First-principles data

hexagonal ordered Sr0.5Ca0.5P [P-62m, no. 189] was studied in r2SCAN+rVV10, where its vibrational entropy at 50 K equals 4.4 J/(mol K), its vibrational entropy at 100 K equals 17.8 J/(mol K), its vibrational entropy at 200 K equals 42.8 J/(mol K), its vibrational entropy at 298 K equals 60.4 J/(mol K), its vibrational entropy at 600 K equals 93.8 J/(mol K) and its vibrational entropy at 1000 K equals 119.0 J/(mol K).